crystal; symmetry; system; method; remark; result
SrNbO3; Imma; -; HSE; -; theoretical electronic band gap 0.00 eV
ZrCrSi; P4/nmm; -; r²SCAN; -; "wavelength of the reflectance dip 430 nm; R at the reflectance dip 42 %"
CaCd5; P6/mmm; -; r²SCAN; -; "mass per unit volume 6.955 g/cm^3; mean nearest-neighbour distance 3.011 Å; lattice parameter a 5.897 Å; unit-cell edge length c 4.774 Å; first-shell ⟨d⟩ at the Cd site 2.937 Å"
USn; R-3m; under uniaxial strain of +2.4% in the [0001] direction; HSE; doubtful: it relaxed to a cell whose proportions differ from the given one's by over 8%; magnetic moment 1.08 μB per atom
Ba9Mg4H; I4/m; -; r²SCAN; -; magnetic moment 0.00 μB per atom
W(110)/Al-terminated 211 MAX-structured V2AlC(0001) interface; -; -; r2SCAN+rVV10; -; "ideal work of separation 4.33 J/m²; W_ad (capped at 2γ_metal) 4.33 J/m²; equilibrium contact angle 84 deg; vertical distance across the interface 2.21 Å"
Ca3AlP3; Pnma; phosphorus-on-aluminum antisite defect (PAl); HSE; further charges may be stable; "E(+/2+) - E_VBM 0.59 eV; E_CBM - E(+/2+) 0.97 eV; E(0/+) - E_VBM 0.70 eV; donor ionization energy (0/+) 0.86 eV; E(2-/0) - E_VBM 1.43 eV; E_CBM - E(2-/0) 0.13 eV"
CaIr2SiPb; I4mm; -; GGA-PBEsol; -; lowest optical phonon frequency at Γ (imaginary shown as negative) 93.29 cm-1